Simulation summary

With r²SCAN+rVV10, against HSE06's band edges, we obtain for the Ga<sub>Sb</sub> defect in zincblende GaSb (F-43m) an acceptor level position above E<sub>v</sub> of 0.12 eV and a distance of the deepest charge transition level from the closer band edge of 0.26 eV.
With r²SCAN, against HSE06's band edges, we obtain for the Zn<sub>In</sub> defect in ordered In<sub>0.25</sub>Al<sub>0.75</sub>P (P-43m) an acceptor level position above E<sub>v</sub> of 0.19 eV and a distance of the deepest charge transition level from the closer band edge of 0.19 eV.
Calculations on the Mg<sub>Al</sub> defect in ordered In<sub>0.25</sub>Al<sub>0.75</sub>As (P-43m) with r²SCAN, against HSE06's band edges yield an acceptor level position above E<sub>v</sub> of 0.12 eV and a distance of the deepest charge transition level from the closer band edge of 0.12 eV.
With r²SCAN, against HSE06's band edges, we obtain for the As<sub>Se</sub> defect in CuBe<sub>2</sub>AlSe<sub>4</sub> (I-4) an acceptor level position above E<sub>v</sub> of 1.11 eV, a distance of the deepest charge transition level from the closer band edge of 1.11 eV, an acceptor-related photoluminescence band maximum ħω_max of 1.67 eV and a classical capture barrier of 2.97 eV.
With a hydrogen-like model (on r²SCAN's band mass), we obtain for the F<sub>i</sub> defect in ordered CuAlSe<sub>1.5</sub>S<sub>0.5</sub> (C2) (remark: a hydrogen-like estimate) an acceptor level position above E<sub>v</sub> of 0.12 eV and a distance of the deepest charge transition level from the closer band edge of 0.12 eV.